Calculated properties

Cu2MnHfS4 (space group I-42m) by r²SCAN → modulus of rigidity 19.0 GPa, modulus of elasticity in tension 52.6 GPa, Poisson's ratio 0.38, ρ 5.03 g/cm3, hydrostatic bulk modulus 74.6 GPa, AU 0.58